DFT results

r2SCAN+rVV10 shifted to the HSE06 gap predicts that I6Na3Tm (No. 5) has a refractive index at long wavelengths of 1.92, an electronic permittivity of 3.69, a refractive index at 589 nm of 1.98, a birefringence at long wavelengths of 0.006, a birefringence at 589 nm of 0.007 and a Abbe number of 22. r2SCAN shifted to the HSE06 gap gives Pt2S3Tl (No. 164) a refractive index at long wavelengths of 3.42, an electronic permittivity of 11.7, a refractive index at 589 nm of 4.25, a birefringence at long wavelengths of 0.182, a birefringence at 589 nm of 1.594 and an onset of direct absorption at 1 per μm of 1.59 eV.